DFT results

1. Ho2CuB8O16 (space group Pbam): r2SCAN meta-GGA hole effective mass along [010] 4.6 m0, hole effective mass along the a axis 13 m0
2. SrYAlSe4 (space group P21/m): r²SCAN+rVV10 electric field gradient (EFG) V_zz at strontium nuclei -3.62 ×10²¹ V/m², (V_xx − V_yy)/V_zz at the Sr site 0.58, absolute value of the nuclear quadrupole coupling constant of strontium 26.7 MHz, Sr NQR frequency ν_NQR (highest line) 4.33 MHz, electric field gradient (EFG) V_zz at yttrium nuclei 6.93 ×10²¹ V/m², (V_xx − V_yy)/V_zz at the Y site 0.71
3. AgBiP2S6 (space group P-1), bismuth vacancy, growth conditions giving the lowest defect formation energy: r²SCAN+rVV10 with HSE06 band edges (remark: further charges may be stable) charge-state +1 formation energy (E_F at the VB maximum) 1.72 eV, charge-state -1 formation energy (E_F at the VB maximum) 2.64 eV, charge-state -2 formation energy (E_F at the VB maximum) 3.18 eV, charge-state -3 formation energy (E_F at the VB maximum) 3.96 eV
4. 2H-YCuO2 (space group P63/mmc), O vacancy: r²SCAN with HSE06 band edges (remark: further charges may be stable) unpaired electron count at charge +2 0.00, unpaired electron count at charge +1 1, unpaired electron count at charge 0 0.00
5. NbNiRhGa (space group I-4m2): r2SCAN meta-GGA mean Bader charge on niobium atoms 1.24 e, mean Bader charge on nickel atoms -0.32 e, mean Bader charge on rhodium atoms -1.01 e, mean Bader charge on gallium atoms 0.09 e
6. SrGa3Ge (space group I4mm): r2SCAN meta-GGA absolute value of the nuclear quadrupole coupling constant of germanium 6.99 MHz, Ge NQR frequency ν_NQR (highest line) 1.17 MHz
7. Cu2Al2Te3Se (space group C2): r²SCAN+SOC intrinsic S at T = 900 K (DOS scattering model) -716 μV/K
8. Sr2CoMoO6 (space group C2/m): r²SCAN+U highest spin moment in any atom-centred sphere 2.61 μ_B
9. La8Ag2Al (space group C2/m): r2SCAN meta-GGA electric field gradient (EFG) V_zz at silver nuclei 2.64 ×10²¹ V/m², (V_xx − V_yy)/V_zz at the Ag site 0.18, electric field gradient (EFG) V_zz at aluminum nuclei -0.97 ×10²¹ V/m², (V_xx − V_yy)/V_zz at the Al site 0.43, absolute value of the nuclear quadrupole coupling constant of aluminum 3.43 MHz, Al NQR frequency ν_NQR (highest line) 0.996 MHz
10. ZrTiPd2Sn2 (space group Pm): r2SCAN meta-GGA per-atom electron population of the occupied Zr(4d) states 2.9, Zr 4d-band center vs. VBM (occupied states) -2.11 eV, per-atom electron population of the occupied Ti(3d) states 2.7, Ti 3d-band center vs. VBM (occupied states) -1.51 eV, per-atom electron population of the occupied Pd(4d) states 9.2, Pd 4d-band center vs. VBM (occupied states) -3.94 eV
11. AgCdAlTe3 (space group Cc), (13-3) surface: r2SCAN meta-GGA E_surf 0.30 J m⁻²
12. YbZn11 (space group I41/amd), neutral Yb-on-Zn antisite (site 1 of 3), 24-atom cell: DFT (PBEsol) density of states N(E) averaged over approximately E_F ± 0.4 eV 1.360 states/eV per atom
13. HoBi(AsO4)2 (space group I-4m2): HSE06 hybrid DFT (remark: 4f levels left out) calculated smallest direct gap 4.71 eV
14. ZnFe2(SeO3)4 (010) (space group Pc), terminated by 2 O over Se: r²SCAN+U local moment on the iron atoms nearest the surface 3.82 μ_B
15. La21Co8Sn7C12 (space group Fm-3m): r2SCAN meta-GGA μ_0M_s 0.042 T, spin polarization at the Fermi level -2 %
16. CoAu5 (space group Cmmm): DFT (PBEsol) (remark: not the ground state) bulk modulus B_0 172 GPa
17. LiLa2O3H (space group Immm): HSE06 hybrid DFT calculated E_g^dir 3.991 eV
18. Nb2CrMn (space group Fm-3m), +2% uniaxial strain along [001]: r2SCAN meta-GGA lowest Γ-point phonon frequency excluding acoustic modes (imaginary reported as negative) 218.7 cm-1
19. CsK4Pd3F12 (space group Im-3): r2SCAN meta-GGA net magnetic moment μ 0.05 Bohr magnetons per atom
20. Ba6IrS2Br3 (space group C2/m): r²SCAN+rVV10 E_above_hull 13 meV/atom, cohesive energy (E_coh) 4.46 eV per atom, calculated density 5.20 g/cc, DFT+SOC formation energy -1.826 eV per atom
21. Sr2CaIrO6 (space group P21/c): r2SCAN meta-GGA elastic stiffness constant C44 59.9 GPa, elastic stiffness constant C55 52.0 GPa, elastic stiffness constant C66 75.3 GPa, elastic stiffness constant C15 -3.0 GPa, elastic stiffness constant C25 5.0 GPa, elastic stiffness constant C35 -6.8 GPa
22. Ti6CN5 (space group C2/m): r2SCAN meta-GGA electric field gradient (EFG) V_zz at carbon nuclei -0.18 ×10²¹ V/m², (V_xx − V_yy)/V_zz at the C site 0.23
23. V7Au (space group I4/mmm): r2SCAN meta-GGA product of resistivity and electron mean free path along the least favourable axis 13.0 ×10⁻¹⁶ Ω m²
24. LaO(NO3) (space group Pmmn): r2SCAN meta-GGA m_e* 6.10 m0